Q: What does PBE+D3 give for Al4PSb3 in Cm?
A: The unit-cell volume is 433.8 Å³, the number of formula units Z is 2 and the volume per atom is 27.12 Å³.

Q: What does PET-MAD-S 1.6 (machine-learned potential) give for V3SiGe5 in C2, No. 5?
A: The unit cell volume is 251.5 Å³ and the number of formula units Z is 2.

Q: What does r2SCAN give for HfNiRu2B in P4/mmm?
A: The conventional cell volume is 65.10 Å³ and the number of formula units Z is 1.

Q: What does r2SCAN give for Ti4Al2CN in P-31m, No. 162?
A: The unit cell volume is 323.2 Å³, the number of formula units Z is 3 and the volume per atom is 13.47 Å³.